Compound, Symmetry, System, experiment, Method, Remark, Result
C15 ZrFe2, "Fd-3m, #227", -, a = 7.072 Å (C15 (MgCu2 type)), rev-vdW-DF2, -, lattice parameter a 6.976 Å
ZrNbGa6, "P4/mmm, #123", -, -, r²SCAN, -, interband ε_2 at 3 eV 32; interband ε_2 at 5 eV 14
Mn2ZnGa, "I4/mmm, #139", -, -, GGA-PBEsol, -, E_form 0.01 eV per atom
C12H8CoN8, P-1, -, -, r²SCAN+rVV10, -, shortest C–H bond length 1.08 Å; nearest-neighbour spacing d(N–N) 1.15 Å; shortest C–N bond length 1.32 Å; nearest-neighbour spacing d(C–C) 1.36 Å; shortest Co–N bond length 2.08 Å
RhMoO4, I41md, -, -, HSE, -, calculated band gap E_g 1.35 eV
Sr2Sc2O5, C2/m, -, -, r²SCAN, -, rigidity modulus 45.9 GPa; elastic modulus 117 GPa; ν 0.28; crystallographic density D_x 4.32 g/cm^3; bulk modulus (K) 67.8 GPa; universal anisotropy index A^U 3.7
CuGaO2(01-12) [R-3m]/PbSe(100) [Fm-3m] heterojunction, -, -, -, r²SCAN+rVV10 with HSE06 band edges, -, E_v(CuGaO2) - E_v(PbSe) -0.558 eV; E_c(CuGaO2) - E_c(PbSe) 1.57 eV
Zn3BeS4, I-42m, -, -, r²SCAN, -, average on-site IFC (Zn) 117 N/m; average on-site IFC (Be) 125 N/m; average on-site IFC (S) 167 N/m
Sr2Mg2ZnAu3Al4, Cm, -, -, GGA-PBEsol, doubtful, DOS near E_F (about ±0.4 eV) 0.380 states/eV per atom
SrInGaF6, "P312, #149", -, -, r²SCAN, -, E_form -3.03 eV per atom
Ti5NbRh4, P4/mmm, -, -, r²SCAN, -, "Drude plasma energy ħΩ_p 4.20 eV; root-mean-square Fermi velocity 3.35 ×10⁵ m/s; product of resistivity and mean free path 9.90 ×10⁻¹⁶ Ω m²; minimum plasma frequency 2.02 eV; ω_p,max 4.94 eV; ρ_0λ along the best axis 7.18 ×10⁻¹⁶ Ω m²"
InVO2(SeO3)2, Pm, -, -, HSE, -, optical permittivity ε_opt 3.79; index of refraction 1.95; birefringence δ 0.364; electronic zero-frequency reflectivity R(0) 0.103; α_el 19.4 Å³ per formula unit
SrCuGaN (100), "P4/nmm, #129", 15.0 Å slab, -, rev-vdW-DF2, doubtful: it includes the strain energy of another functional's geometry, surface energy 1.12 J/m²
TlAcI, P-3m1, -, -, r²SCAN shifted to the HSE06 gap+SOC, -, "calculated optical absorption onset relative to E_g 0.27 eV; direct absorption onset at α = 10 μm⁻¹ 1.33 eV; linear absorption coefficient (direct transitions, 589 nm) 33 per μm; ideal solar cell efficiency η (thickness L = 0.5 μm, direct absorption) 11.7 %"
La6SiP2S3, "C2/m, #12", -, -, r²SCAN+rVV10, -, 400–700 nm absorption cross section per volume of a sphere in water in the small-particle limit 12 μm²/μm³; 700–1350 nm absorption cross section per volume of a sphere in water in the small-particle limit 15 μm²/μm³
Cs3CuCd2F9, "C2/m, #12", -, -, r²SCAN shifted to the HSE06 gap, -, principal refractive index at 589 nm (axis inclined 27° to c) 1.56; refractive index n along [010] at λ = 589 nm 1.56; refractive index at 589 nm for light polarized at 28° to a 1.57